- Zr2Ti3Si4 [P21/c]: PBEsol DOS near EF (about ±0.4 eV) 0.614 states/eV per atom
- CsAgCdSe2 [#119]: MS-PBEl (remark: doubtful) directional harmonic mean hole mass ⟨1/mh*⟩⁻¹ 0.624 mₑ
- NiCo(TeO3)2 [#5], temperature: 300 K: r2SCAN+U a-axis κph within one 100 nm crystallite 2.5 W/(m K), b-axis lattice thermal conductivity of a single 100 nm grain 1.2 W/(m K), c-axis κph within one 100 nm crystallite 2.0 W/(m K)
- Co2VO5 [#12]: r2SCAN+U D_calc 3.98 g/cc
- Sr4RhPt [C2/c]: r2SCAN root-mean-square band velocity at EF 3.81 10⁵ m/s, Drude plasma frequency for E ∥ a 2.49 eV, ħω_p,b 1.78 eV, ħω_p,c 2.85 eV
- Hf2TaSe6 [C2/m]: r2SCAN+rVV10 rigidity modulus 20.7 GPa, E 52.4 GPa, Poisson coefficient 0.26, D_calc 7.60 g/cc, bulk modulus (K) 30.5 GPa, universal elastic anisotropy index 7.5
- Rb2(N3)I [P4/mbm], electrons: HSE06 with spin–orbit coupling thermopower at 300 K for a doping level of 1e+18 cm⁻³ -494 uV/K, thermopower at 300 K for a doping level of 1e+19 cm⁻³ -298 uV/K, thermopower at 300 K for a doping level of 1e+20 cm⁻³ -124 uV/K, thermopower at 300 K for a doping level of 1e+21 cm⁻³ -27 uV/K
- Cs2MoC2O4S5 [Pna21]: r2SCAN energy separation ΔE to the next valence band 0.00 eV
- Sc4PtAu3 [#229], gap: HSE06, wavelength: 248, period: 100, width: 30, height: 150: r2SCAN, with independent particles index of refraction of the film at 248 nm 2.52, film k at 248 nm 1.91
- TeSe [#139]: r2SCAN+rVV10 free-carrier plasma frequency 8.99 eV, r.m.s. Fermi speed 15.6 ×10⁵ m/s, ρ0 × λ 9.58 ×10⁻¹⁶ Ω m², smallest principal plasma frequency 1.64 eV, largest intraband plasma frequency 10.95 eV, ρλ product along the best axis 6.46 ×10⁻¹⁶ Ω m²
- Sr3Al4Sn2 [P-62m]: r2SCAN DOS at the Fermi level 0.38 per eV per atom
- LuCoSn [#62]: r2SCAN formation energy per atom -0.45 eV per atom